Calculated properties

Formula	Space group	Method	HSE06 BTE fraction of phonon thermal conductivity arising from intermode tunneling at 300 K [%]	Anisotropy factor κ_lat(max)/κ_lat(min) at T = 300 K from the BTE with the HSE06 hybrid functional	κ_L along the lowest-κ direction at 300 K (HSE06, BTE) [W m-1 K-1]	Phonon ⟨Γ/ω⟩ at 300 K (HSE06, BTE) [%]	Directionally averaged HSE06 κ_L at 300 K [W m-1 K-1]
Mg2InPN4	Pmn21	Boltzmann equation in the hybrid HSE06	0.56	1.35	25.75	0.58	31.6
NdLuSc2O6	Ibca	Boltzmann equation in the hybrid HSE06	23.00	1.31	2.48	6.10	2.89
Ho2TeSe2	Immm	Boltzmann equation in the hybrid HSE06	2.15	1.79	2.14	3.25	3.21
Ga2AlAs3	I-4m2	Boltzmann equation in the hybrid HSE06	0.20	1.37	29.38	0.40	36.6